{"formula": "Co8Sn", "sg": "#139", "xc": "PET-OMat-S (machine-learned potential)", "lowest optical phonon at the zone centre (negative if imaginary) [cm⁻¹]": 113.1}
{"formula": "RbNaZn2As2", "sg": "P-3m1", "xc": "DFT (PBEsol)", "lowest optical phonon at the zone centre (negative if imaginary) [cm⁻¹]": 49.38}
{"formula": "Al2TaC3", "sg": "#164", "xc": "rev-vdW-DF2", "lowest optical phonon at the zone centre (negative if imaginary) [cm⁻¹]": 66.74}
{"formula": "SnGe2STe2", "sg": "#156", "case": "1 GPa", "xc": "DFT (r2SCAN)", "lowest optical phonon at the zone centre (negative if imaginary) [cm⁻¹]": 51.80, "mean lattice thermal conductivity at 300 K [W/(m K)]": 1.826, "lattice thermal conductivity across the c axis at 300 K [W/(m K)]": 2.235, "lattice thermal conductivity along the c axis at 300 K [W/(m K)]": 1.007, "mean lattice thermal conductivity at 300 K with a single isotope of each element [W/(m K)]": 1.848}
{"formula": "MgHg6Te7", "sg": "R3m", "case": "+0.8% uniaxial strain along [0001]", "xc": "DFT (r2SCAN)", "lowest optical phonon at the zone centre (negative if imaginary) [cm⁻¹]": 13.11}
{"formula": "FeCuC5N6O", "sg": "#107", "case": "(001)-plane biaxial strain: +1.2%", "xc": "hybrid DFT (HSE06)", "lowest optical phonon at the zone centre (negative if imaginary) [cm⁻¹]": 40.84}
{"formula": "Cu3Au-type HfIr3", "xc": "HISS", "lowest optical phonon at the zone centre (negative if imaginary) [cm⁻¹]": 149.0}
{"formula": "LiCdPS4", "sg": "#82", "xc": "DFT (PBEsol)", "lowest optical phonon at the zone centre (negative if imaginary) [cm⁻¹]": 56.27, "mean electronic relative permittivity": 4.827, "long-wavelength refractive index (mean over directions)": 2.197, "birefringence (extraordinary less ordinary index)": 0.015}